| Crystal | Case | Functional | RPA H2 removal energy averaged over the entire H2 content [eV per molecule] |
|---|---|---|---|
| B1 lithium hydride | reaction: emptying_H2 | the RPA on a reaction (on r2SCAN's orbitals) | 1.93 |